Computed values

Within DFT (PBEsol), Pt (Fm-3m) is found to have a volume of the unit cell of 60.13 Å³ and a number of atoms in the cell of 4.

HfZr2S3Te3 (Cm) was studied in HSE06+D3(BJ), where its unit cell volume (Z = 2) equals 449.1 Å³ and its volume per atom equals 24.95 Å³.

La3In2Ga (P-3m1) was studied in DFT (PBEsol), where its volume of the conventional unit cell equals 169.7 Å³ and its number of atoms in the cell equals 6.

HgCdSe2 (Pmc21) was studied in OFR2, where its volume of the unit cell equals 229.7 Å³ and its number of atoms in the cell equals 8.

WRu3 (I4/mmm) was studied in r²SCAN+SOC, where its unit cell volume equals 112.9 Å³ and its number of atoms in the cell equals 8.

Ca7PbTi8Te8O48 (P312) was studied in r²SCANh, where its conventional cell volume (72 atoms) equals 928.1 Å³ and its volume per atom equals 12.89 Å³.

CoPtCu (P3m1) was studied in DFT (PBE) (remark: not the ground state), where its volume of the conventional unit cell equals 39.51 Å³ and its number of formula units Z equals 1.

Within r2SCAN meta-GGA, ScZr3C2 (P-3m1) is found to have a cell volume V of 211.3 Å³, a number of formula units Z of 2 and a volume per atom of 17.61 Å³.